Calculated properties

cubic YH2(111)/orthorhombic ZnSiN2(100) interface by r²SCAN+rVV10 → shortest distance across 1.60 Å, interface dipole -1.07 eV
bcc Li(100)/tetragonal NbP(001) interface by r²SCAN+rVV10 → shortest distance across 2.44 Å
orthorhombic HfSi2(021)/hexagonal CaAgP(10-10) interface by r²SCAN+rVV10 → shortest distance across 2.29 Å, interface dipole 1.44 eV
trigonal Ta2C(01-11)/cubic Mg3NF3(100) interface by r²SCAN+rVV10 → shortest distance across 2.06 Å, interface dipole 1.67 eV